Simulation summary

Task: estimate the r2SCAN meta-GGA result for a neutral O vacancy in Ruddlesden-Popper Ba2SnO4 (I4/mmm) (site 4c at 0 0.5 0, O-rich).
Answer: formation enthalpy 4.78 eV

Q: What does PET-MAD-S 1.6 (machine-learned potential) give for a neutral Zn monovacancy (VZn) (site 1 of 7) in Au3Zn13 (Amm2, orthorhombic) (32-atom cell, Zn-rich growth conditions)?
A: The formation enthalpy is 0.33 eV.

Q: What does vdW-DF2 give for a neutral Te-on-S antisite (TeS) (site 2 of 3) in Cd2Pb2S3Te (Pm, monoclinic) (32-atom cell, μi = μi(pure element)) (remark: doubtful: it includes the strain energy of another functional's geometry)?
A: The formation enthalpy is 1.53 eV.

Task: estimate the r2SCAN meta-GGA result for a neutral S vacancy in La3CuGeS7 (P63) (site 6c at 0.11 0.59 0.73, S-rich).
Answer: formation enthalpy 2.02 eV

Task: estimate the r2SCAN meta-GGA result for a neutral Mg-on-Ag antisite (MgAg) in Ag2Ba4Mg (P63/mmc, hexagonal) (42-atom cell, μi = μi(pure element)).
Answer: formation enthalpy 0.61 eV

Q: What does DFT (PBEsol) give for a neutral Ni monovacancy (VNi) in Ni4P2Ta (P42/mnm, tetragonal) (28-atom cell, μi = μi(pure element))?
A: The formation enthalpy is 0.98 eV.

Q: What does vdW-DF-cx give for a neutral Ir monovacancy (VIr) (site 2 of 3) in CuIr4La2Si3 (P-4m2, tetragonal) (30-atom cell, μi = μi(pure element)) (remark: doubtful: it includes the strain energy of another functional's geometry)?
A: The formation enthalpy is 2.68 eV.

Q: What does r2SCAN meta-GGA give for a neutral Cd monovacancy (VCd) in a sheet of cadmium(II) iodide (36-atom cell, I-rich growth conditions)?
A: The formation enthalpy is 1.42 eV.

Task: estimate the MACE-MPA-0 (machine-learned potential) result for a neutral Al monovacancy (VAl) in Al4Au8Y (P-1, triclinic) (26-atom cell, μi = μi(pure element)).
Answer: formation enthalpy 1.01 eV

Task: estimate the HSE06 hybrid DFT result for a neutral Ti-on-Ru antisite (TiRu) (next to 3 Ta and 5 Ti) in Cu2Ru3TaTi4 (Cm, monoclinic) (30-atom cell, μi = μi(pure element)) (remark: doubtful: it includes the strain energy of another functional's geometry).
Answer: formation enthalpy 2.59 eV

Q: What does MACE-MPA-0 (machine-learned potential) give for a neutral Sc monovacancy (VSc) (site 1 of 2) in InS4Sc8 (I4/m, tetragonal) (26-atom cell, μi = μi(pure element))?
A: The formation enthalpy is 1.43 eV.

Q: What does HSE06 hybrid DFT give for a neutral H interstitial in ZrNbMoN3 (P-3m1) (48-atom cell, from the pure elements) (remark: doubtful: it includes the strain energy of another functional's geometry)?
A: The formation enthalpy is 0.26 eV.

Q: What does r2SCAN meta-GGA give for a neutral Y monovacancy (VY) in hexagonal yttrium disilicide (Y-rich)?
A: The formation enthalpy is 3.25 eV.

Task: estimate the r2SCAN meta-GGA result for the neutral As self-interstitial (As_i) in B3 aluminum arsenide (32-atom cell, Al-rich growth conditions).
Answer: formation enthalpy 5.08 eV

Q: What does DFT-LDA give for a neutral Zr-on-Mg antisite in Mg2Zr3Pd3 (P63/mcm) (32-atom cell, from the pure elements) (remark: doubtful: it includes the strain energy of another functional's geometry)?
A: The formation enthalpy is 0.60 eV.

Q: What does HSE06 hybrid DFT give for a neutral Ge monovacancy (VGe) in GeNiY (Pnma, orthorhombic) (24-atom cell, μi = μi(pure element)) (remark: doubtful: it includes the strain energy of another functional's geometry)?
A: The formation enthalpy is 2.82 eV.